Computed values

At the r²SCAN+U level, As2 Co2 O8 Sr1 in P-1, no. 2 (temp. 300 K) shows a κ_L ∥ a (within one 100 nm grain) of 1.4 W/m-K, a lattice thermal conductivity along the b axis within a single 100 nm grain of 1.2 W/m-K and a grain-interior phonon thermal conductivity parallel to c at 100 nm grain size of 1.2 W/m-K.